First-principles data

- orthorhombic Co3Pd (#25): PET-OMat-S (machine-learned potential) cell volume (4 atoms) 48.42 Å³
- Sr2Ir2Sn (C2/c): PET-OMAD-S (machine-learned potential) unit cell volume (20 atoms) 482.7 Å³
- rhombohedral YBr3 (#148): rVV10 unit cell volume (hexagonal axes, Z = 6) 820.7 Å³
- rhombohedral Ba3V4Ag3 (#160): r2SCAN meta-GGA volume of the unit cell (hexagonal axes) 854.7 Å³, number of formula units Z 3
- Rb5GdCr4O16 (P2/m): r2SCAN meta-GGA unit cell volume (Z = 1) 429.5 Å³
- rhombohedral RbW2O6 (#160): r2SCAN meta-GGA unit-cell volume (hexagonal axes) 822.4 Å³, number of formula units Z 6
- tetragonal Al4GeAs2Se (#121): r2SCAN meta-GGA (remark: doubtful: two programs disagree under PBEsol) conventional cell volume (16 atoms) 372.5 Å³, volume per atom 23.28 Å³
- monoclinic Y3Sc2InN6 (#12): TM conventional cell volume (Z = 2) 318.9 Å³, volume per atom 13.29 Å³
- triclinic CuAgHgGeSe3Te (#1): r2SCAN meta-GGA volume of the unit cell 209.0 Å³, number of formula units Z 1
- La2CrFeO6 (Fm-3m): DFT (PBE) (remark: not the ground state) cell volume V (Z = 4) 482.6 Å³, volume per atom 12.07 Å³
- orthorhombic Eu2MgO3 (#71): MACE-MPA-0 (machine-learned potential) cell volume 171.2 Å³, number of formula units Z 2
- rhombohedral Ti8O13 (#148): r²SCAN+U cell volume (hexagonal axes, Z = 3) 759.2 Å³
- rhombohedral Ca2Zn15Ga2 (#166): r2SCAN meta-GGA volume of the conventional unit cell (hexagonal axes) 911.4 Å³, number of formula units Z 3
- (H3O)YF4 (Cc): DFT (PBE) volume of the conventional unit cell 388.1 Å³, number of atoms in the cell 36
- orthorhombic Y5ScAl2O2 (#38): MACE-MPA-0 (machine-learned potential) unit cell volume 416.0 Å³, number of atoms in the cell 20
- tetragonal HoCoNiSb2 (#129): DFT (PBE) cell volume 193.2 Å³, number of formula units Z 2